DFT results

C2H14N2O6P2 in P21/c / r²SCAN+rVV10 / mean Bader basin volume (C): 8.1 Å³ / mean Bader basin volume (H): 4.4 Å³ / mean Bader basin volume (P): 3.8 Å³ / mean Bader basin volume (O): 18.2 Å³ / mean Bader basin volume (N): 12.9 Å³
Sc5MgAs6 in C2/m / r2SCAN meta-GGA / interband ε2 (0.5 eV): 4.4 / interband ε2 (0.75 eV): 22 / interband ε2 (1 eV): 7.6 / interband ε2 (1.25 eV): 10 / interband ε2 (1.5 eV): 15 / interband ε2 (2 eV): 11
CdIr2O6 in P-31m / r2SCAN meta-GGA / hole mass (in the ab plane): 1.7 m_e / hole mass (along c): 4.5 m_e
FePt2Au in R-3m / r2SCAN meta-GGA / reflectance (450 nm): 56 % / reflectance (550 nm): 65 % / reflectance (633 nm): 69 % / reflectance (650 nm): 69 %